Task: estimate the r2SCAN result for Cd3S2Se (space group C2/c).
Answer: unit-cell volume (Z = 4) 509.8 Å³

Task: estimate the r2SCAN result for La3RuPb (space group P63/mmc).
Answer: unit-cell volume (10 atoms) 301.8 Å³ and volume per atom 30.18 Å³

Q: What does HSE06 give for WRu3NiSi5 (space group P4mm)?
A: The unit-cell volume (Z = 1) is 123.1 Å³ and the volume per atom is 12.31 Å³.

Task: estimate the r2SCAN+rVV10 result for Cs2Rb3InI6 (space group C2/m).
Answer: unit-cell volume 1198 Å³, number of formula units Z 2 and volume per atom 49.91 Å³

Task: estimate the r2SCAN result for TiPtZn (space group P-62m).
Answer: unit-cell volume 134.8 Å³ and number of atoms in the cell 9

Task: estimate the PBEsol result for NdFeO3 (space group Pm-3m) (remark: not the ground state).
Answer: unit-cell volume (Z = 1) 53.47 Å³ and volume per atom 10.69 Å³

Q: What does r2SCAN give for HgV2O6 (space group C2/m)?
A: The unit-cell volume is 239.4 Å³ and the number of atoms in the cell is 18.

Q: What does PET-OMAD-S (machine-learned potential) give for Hg3PAs (space group P-6m2)?
A: The unit-cell volume is 126.8 Å³ and the number of formula units Z is 1.

Task: estimate the HSE06 result for VCo (space group Cmmm).
Answer: unit-cell volume (Z = 2) 44.88 Å³

Task: estimate the r2SCAN result for Lu3ScS4 (space group Pm-3m).
Answer: unit-cell volume 151.4 Å³ and number of atoms in the cell 8

Task: estimate the r2SCAN result for ordered AgBr0.2I0.8 (space group I4/mmm).
Answer: unit-cell volume (20 atoms) 558.0 Å³ and volume per atom 27.90 Å³

Task: estimate the r2SCAN+rVV10 result for HgSe (space group R-3).
Answer: unit-cell volume (hexagonal axes) 1163 Å³, number of formula units Z 18 and volume per atom 32.30 Å³

Task: estimate the PBEsol result for BaPd2Al2 (space group I4/mmm).
Answer: unit-cell volume 209.7 Å³ and number of formula units Z 2

Q: What does r2SCAN give for KReBr4Cl2 (space group C2/c)?
A: The unit-cell volume (Z = 4) is 939.2 Å³.

Q: What does PBE give for Sr2TiZrO6 (space group P4/mmm)?
A: The unit-cell volume (10 atoms) is 135.6 Å³ and the volume per atom is 13.56 Å³.

Q: What does PBEsol give for Ga3AlP2As2 (space group P3m1)?
A: The unit-cell volume is 171.5 Å³ and the number of atoms in the cell is 8.

Q: What does r2SCAN+D3(BJ) give for InGa7 (space group I4/mmm)?
A: The unit-cell volume is 297.8 Å³ and the number of formula units Z is 2.

Task: estimate the SG4 result for MgHg5Se4Te2 (space group P3m1).
Answer: unit-cell volume 364.8 Å³ and number of atoms in the cell 12

Task: estimate the PET-OMat-S (machine-learned potential) result for In2Ga3As4Sb (space group R3m).
Answer: unit-cell volume (hexagonal axes) 822.8 Å³ and number of atoms in the cell 30

Task: estimate the HSEsol result for Cs24Sn7Sb2Te23 (space group P1).
Answer: unit-cell volume (56 atoms) 2570 Å³ and volume per atom 45.90 Å³

Task: estimate the TM result for ZrNb6C2N5 (space group Imm2).
Answer: unit-cell volume 308.8 Å³ and number of atoms in the cell 28

Task: estimate the PBE result for GaAlAs2 (space group P3m1).
Answer: unit-cell volume 283.7 Å³ and number of formula units Z 3

Q: What does r2SCAN give for Cu2Al2Se2TeS (space group P1)?
A: The unit-cell volume (8 atoms) is 176.5 Å³.

Q: What does PET-MAD-S 1.6 (machine-learned potential) give for Cd2SrWO6 (space group C2/m)?
A: The unit-cell volume (20 atoms) is 275.1 Å³.